Calculated properties

ordered Mg0.5Zn0.5 in Amm2 by GGA-PBE -> volume of the conventional unit cell (4 atoms) 74.69 Å³
Sc2CuGa in P4/mmm by r²SCAN -> volume of the conventional unit cell (Z = 1) 71.40 Å³
Tl2Mo2TeO9 in C2/c by r2SCAN+rVV10 -> cell volume V 1760 Å³, number of formula units Z 8
Ni2AuIn in P4/mmm by r2SCAN-L -> unit cell volume (4 atoms) 58.86 Å³, volume per atom 14.71 Å³
In3PSb2 in P3m1 by OFR2 -> cell volume V 188.3 Å³, number of formula units Z 1
LiAlMo2O8 in P-1 by r²SCAN -> volume of the unit cell 299.5 Å³, number of formula units Z 2
SnCd3STe3 in P3m1 by MS0 -> unit cell volume 269.3 Å³, number of formula units Z 1, volume per atom 33.66 Å³
Mg2Si2As3P in C2 by r²SCAN -> conventional cell volume 363.5 Å³, number of formula units Z 2
CsAu3Te2 in P-3m1 by HSEsol -> volume of the unit cell 206.2 Å³, number of atoms in the cell 6, volume per atom 34.37 Å³
YTaO4 in P-4m2 by r²SCAN -> unit cell volume (Z = 1) 68.56 Å³
ZnS in P42/mnm by GGA-PBEsol -> unit cell volume 162.2 Å³, number of atoms in the cell 8
Rb2TiBr4I2 in C2/m by AM05 -> volume of the conventional unit cell 681.5 Å³, number of formula units Z 2
CuTaO3F in P-1 by r2SCAN+U -> unit cell volume 138.4 Å³, number of formula units Z 2
barium copper sulfur fluoride in P4/nmm by r2SCAN0 -> unit-cell volume 152.1 Å³, number of atoms in the cell 8, volume per atom 19.01 Å³
zinc peroxide in Pa-3 by r²SCAN -> volume of the conventional unit cell (Z = 4) 116.4 Å³, volume per atom 9.697 Å³
BaFe6As4O20 in Pm by r2SCAN+U -> unit cell volume (Z = 1) 466.2 Å³
Be2CdPbSe4 in I-4 by LDA -> volume of the unit cell 362.4 Å³, number of atoms in the cell 16
PdPtGeSi in Pm by GGA-PBE -> volume of the unit cell (Z = 2) 128.1 Å³
WCo in Pm-3m by r²SCAN (remark: not the ground state) -> cell volume V (2 atoms) 27.00 Å³, volume per atom 13.50 Å³
TaAg2Cu in P4/mmm by r²SCAN -> unit cell volume (Z = 1) 63.44 Å³, volume per atom 15.86 Å³
CaYPd6Au4 in Immm by MS-PBEl -> unit-cell volume (Z = 2) 447.2 Å³, volume per atom 18.63 Å³
HfTi2Ga4 in Immm by r²SCAN -> unit-cell volume (14 atoms) 229.4 Å³
LaMg3N3 in R-3m by r²SCAN -> unit cell volume (hexagonal axes, Z = 24) 2407 Å³
Ni2RuIr in I-4m2 by r²SCAN -> volume of the conventional unit cell 97.44 Å³, number of formula units Z 2, volume per atom 12.18 Å³
Mn3AlB4 in Pmmm by r²SCAN -> unit cell volume 71.36 Å³, number of atoms in the cell 8, volume per atom 8.920 Å³
CaAuBi in P63mc by r2SCAN+rVV10 -> unit cell volume 154.0 Å³, number of atoms in the cell 6
diamond-cubic Ge in Fd-3m by GFN1-xTB (tight binding) -> volume of the unit cell 195.1 Å³, number of atoms in the cell 8, volume per atom 24.38 Å³
Cs4CdIn2Cl12 in R-3m by PET-OMAD-S (machine-learned potential) -> unit cell volume (hexagonal axes) 1669 Å³, number of formula units Z 3
BaTaN2 in P4/nmm by r²SCAN -> unit cell volume 137.0 Å³, number of atoms in the cell 8
AgInSiSe4 in I-4 by r²SCAN -> conventional cell volume (14 atoms) 386.1 Å³, volume per atom 27.58 Å³
BaSrAuAg in F-43m by LDA -> unit cell volume 444.4 Å³, number of atoms in the cell 16
MgAl2Te4 in I-4 by r²SCAN -> cell volume V 460.9 Å³, number of formula units Z 2